Calculated properties

At the r2SCAN+rVV10 level, RbAuS in Cmcm shows a formation energy from the elements of -0.85 eV/atom.